First-principles data

With r²SCAN, we obtain for orthorhombic neodymium dioxymonocarbonate (Cmcm, #63) a unit cell volume (Z = 4) of 435.2 Å³.
Calculations on hexagonal chromium diphosphide (P6_3/mmc, #194) with optB88-vdW+U yield a unit cell volume (6 atoms) of 88.76 Å³.
Calculations on SrNiGa6 (P4/mmm) with MACE-MPA-0 (machine-learned potential) yield a cell volume of 153.8 Å³ and a number of atoms in the cell of 8.
With PBE, we obtain for chalcopyrite BeGeAs2 a unit cell volume (Z = 4) of 325.2 Å³ and a volume per atom of 20.33 Å³.
With PET-OMAD-S+D3(BJ) (machine-learned potential), we obtain for hexagonal NaNbSeS (P-6m2, #187) a unit cell volume (8 atoms) of 142.7 Å³.
With MACE-MPA-0 (machine-learned potential), we obtain for cubic ZnCd3O4 (P-43m, #215) a unit cell volume of 125.6 Å³, a number of formula units Z of 1 and a volume per atom of 15.70 Å³.
With r²SCAN, we obtain for monoclinic Co4Ni2Pt3 (C2/m, #12) a unit cell volume (18 atoms) of 226.6 Å³.
With PET-OMAD-S (machine-learned potential), we obtain for tetragonal Zr3Pd4Bi2As2 (I-42m, #121) a cell volume V (Z = 2) of 478.3 Å³.
With r2SCAN+D3(BJ), we obtain for hexagonal LuAuO2 (P6_3/mmc, #194) a volume of the unit cell of 123.6 Å³, a number of atoms in the cell of 8 and a volume per atom of 15.45 Å³.
Calculations on TiGeSi2N4O2 (P1) with MACE-MPA-0+D3(BJ) (machine-learned potential) yield a cell volume (Z = 1) of 131.2 Å³.
Calculations on monoclinic Si2SnGe (Cc, #9) with HSEsol yield a volume of the conventional unit cell of 375.1 Å³, a number of formula units Z of 4 and a volume per atom of 23.44 Å³.
With rev-vdW-DF2, we obtain for orthorhombic GeS (Pnma) a unit cell volume (Z = 4) of 167.3 Å³.
Calculations on orthorhombic Zr3Nb2Sn2Si (Fmm2, #42) with r²SCAN yield a unit cell volume of 1274 Å³ and a number of formula units Z of 8.
Calculations on orthorhombic dibarium germanate (Pnma, #62) with r2SCANh yield a unit cell volume of 472.1 Å³ and a number of atoms in the cell of 28.
With SCAN, we obtain for sphalerite zinc telluride a conventional cell volume (8 atoms) of 225.8 Å³.
With rev-vdW-DF2, we obtain for orthorhombic Ni5AsTeSe (Cmcm, #63) a cell volume of 493.6 Å³ and a number of atoms in the cell of 32.